When monoclinic Ce2N6TiW in #14 is calculated with DFT-r2SCAN, the zz component of the Ti electric-field-gradient tensor in its principal axis system is 1.42 ×10²¹ V/m², the Ti quadrupolar asymmetry parameter ηQ is 0.69, the absolute value of the nuclear quadrupole coupling constant of titanium is 8.46 MHz, the highest pure quadrupole resonance frequency of titanium is 1.72 MHz, the zz component of the W electric-field-gradient tensor in its principal axis system is 8.39 ×10²¹ V/m² and the W quadrupolar asymmetry parameter ηQ is 0.96. We ran DFT-r2SCAN on monoclinic GaO5SrTa in #15 and found that its second-order elastic constant C44 is 36.2 GPa, its second-order elastic constant C55 is 95.0 GPa, its second-order elastic constant C66 is 50.6 GPa, its second-order elastic constant C15 is 59.1 GPa, its second-order elastic constant C25 is 11.2 GPa and its second-order elastic constant C35 is -19.4 GPa. When tetragonal AuCoIn2Pd2 in #115 is calculated with MACE-MPA-0 (machine-learned potential), the elastic stiffness c11 is 117.9 GPa, the elastic stiffness c12 is 103.2 GPa, the elastic stiffness c13 is 70.16 GPa, the elastic stiffness c33 is 167.2 GPa and the elastic stiffness c44 is -46.23 GPa. When hexagonal Fe3Se2Sn in #194 (at the lattice parameters of Fe3SnTe2) is calculated with DFT-HSE06, the net spin moment is 1.45 μB per atom. We ran r²SCAN+rVV10 with HSE06 band edges on Im-3m Fe(110) on P-4m2 AlGaAs2(100) [zincblende (110)] (remark: this method failed a lab check: a barrier's change between two metals on one substrate) and found that its ΦBn is 0.736 eV and its ΦBp is 1.01 eV. When orthorhombic CaF8Mg2Zn in #65 is calculated with DFT-r2SCAN, the average volume of calcium atoms by Bader partitioning is 11.2 Å^3, the average volume of magnesium atoms by Bader partitioning is 4.6 Å^3, the average volume of zinc atoms by Bader partitioning is 8.6 Å^3 and the average volume of fluorine atoms by Bader partitioning is 14.7 Å^3. When monoclinic Al5Ni2Zr4 in #10 is calculated with DFT-r2SCAN, the imaginary part of the interband dielectric function at 0.5 eV is 67, the imaginary part of the interband dielectric function at 0.75 eV is 50, the imaginary part of the interband dielectric function at 1 eV is 32, the imaginary part of the interband dielectric function at 1.25 eV is 28, the imaginary part of the interband dielectric function at 1.5 eV is 27 and the imaginary part of the interband dielectric function at 2 eV is 23. We ran DFT-r2SCAN on hexagonal CuInZr in #189 and found that its calculated electronic band gap is 0.00 eV.